According to r²SCAN+U, Cr4OF11 in P1 has a hole mass (at 9° from b) of 43 m_e.
At the r²SCAN+U level, Zn2FeTeO6 in P1 shows a mean spins with what they induce (Fe) of 4 μB.
At the r²SCAN+rVV10 with HSE06 band edges level, the LiCl(001)–Cd(0001) interface shows an electron barrier of 3.55 eV.
At the r²SCAN+rVV10 level, a film of PtAs2(100) on RbSmO2(0001) shows a work of separation of 0.49 J/m², a shortest distance across of 3.55 Å and an interface dipole of 3.42 eV.
At the r²SCAN+rVV10 level, a film of cubic CdS(110) on Gd3NbO7(100) shows a work of separation of 1.20 J/m², a shortest distance across of 2.17 Å and an interface dipole of 1.95 eV.
At the r²SCAN+D3(BJ)-ATM level, KLaO2 in P63/mmc (remark: without LO-TO splitting) shows a highest zone-center phonon frequency of 446 cm⁻¹.
According to r²SCAN+rVV10, the B-terminated AlB2(0001)–Sn(100) interface has a work of separation of 1.33 J/m², a work of adhesion (at most twice the metal's surface energy) of 1.19 J/m², a contact angle of 0 degrees and a spacing of 2.40 Å.
At the r²SCAN+rVV10 level, C12H32Br2CoO10 in P-1 shows a nearest neighbours (H–O) of 0.98 Å, a nearest neighbours (H–C) of 1.09 Å, a nearest neighbours (C–O) of 1.43 Å, a nearest neighbours (Co–O) of 2.02 Å and a nearest neighbours (H–Br) of 2.24 Å.
At the r2SCAN meta-GGA level, ZnGa in P4/mmm shows an electrons per atom (filled shells, Zn 3d) of 10, a band centre from the Fermi level (filled shells, Zn 3d) of -7.90 eV, an electrons per atom (filled shells, Ga 4s) of 1.4, a band centre from the Fermi level (filled shells, Ga 4s) of -6.18 eV, an electrons per atom (filled shells, Ga 4p) of 2.6 and a band centre from the Fermi level (filled shells, Ga 4p) of -4.38 eV.
According to SOGGA11, CoSiGe in F-43m has a bulk modulus of 129 GPa.
At the r²SCAN + spin-orbit coupling level, Zn3TeSe2 in Cc shows a undoped conductivity over relaxation time (best conducting, 900 K) of 0.00020 ×10¹⁸ per Ω m s, a undoped conductivity over relaxation time (second, 900 K) of 0.00019 ×10¹⁸ per Ω m s and a undoped conductivity over relaxation time (third, 900 K) of 0.00018 ×10¹⁸ per Ω m s.
According to r²SCAN with HSE06 band edges, the H interstitial in Ca2ZnO3 in Cmc21 (at the defect's most favorable μ limit) has a formation energy with Fermi level in mid gap of 0.38 eV.
According to LAK, KScS2 in P63/mmc (remark: doubtful: it includes the strain energy of another functional's geometry) has a formation energy of -2.07 eV per atom.
At the HSE06 hybrid DFT level, AgVO3·H2O in Pnma shows a calculated least direct gap of 3.42 eV and a calculated band gap with spin-orbit coupling of 3.30 eV.
At the r²SCANh level, InGaO3 II shows a calculated least direct gap of 3.39 eV. In experiments on InGaO3 (β-Ga2O3 type, C2/m), the band gap is 3.3 eV (approximate).
At the r²SCAN+rVV10 level, Sr3Cu2O4I2 in I4/mmm shows a calculated least direct gap of 0.64 eV and a calculated band gap with spin-orbit coupling of 0.29 eV.